Computed values

With DFT (r2SCAN), we obtain for Al2 In3 P5 (space group #119) a unit cell volume of 470.7 Å³ and a number of atoms in the cell of 20. Calculations on wurtz-stannite Cu₂MgSiS₄ with revTPSS yield a cell volume V (Z = 2) of 298.9 Å³ and a volume per atom of 18.68 Å³. Calculations on barium hexafluororhodate(IV) (space group #148) with DFT (r2SCAN) yield a unit cell volume (hexagonal axes) of 339.1 Å³ and a number of atoms in the cell of 24. With r²SCAN+D3(BJ), we obtain for GeO2 (space group P-3m1) a conventional cell volume of 32.56 Å³ and a number of formula units Z of 1. Calculations on NiBi3 (space group Pnma) with DFT (r2SCAN) yield a volume of the unit cell (16 atoms) of 441.6 Å³ and a volume per atom of 27.60 Å³. Calculations on rubidium hexafluorostannate (space group #164) with DFT (PBE) yield a unit cell volume (9 atoms) of 165.3 Å³ and a volume per atom of 18.36 Å³. With PBE0, we obtain for Cs1 Ho1 Te3 Zn1 (space group #63) a cell volume V of 884.4 Å³ and a number of atoms in the cell of 24. With DFT (PBE), we obtain for Co4HfZrSi4 (space group C2/m) a unit cell volume of 269.3 Å³ and a number of formula units Z of 2. With SCAN, we obtain for Ti2NbSi2 (space group P4/mbm) a volume of the conventional unit cell (10 atoms) of 153.0 Å³. Calculations on body-centered cubic nickel with DFT-LDA yield a unit cell volume of 20.16 Å³, a number of atoms in the cell of 2 and a volume per atom of 10.08 Å³. Calculations on Au1 K1 O1 (space group #63) with r²SCAN+rVV10 yield a unit cell volume of 247.1 Å³ and a number of formula units Z of 4. With DFT (r2SCAN), we obtain for Al1 Ga1 Ni3 Zn1 (space group #38) a unit-cell volume (Z = 2) of 141.0 Å³.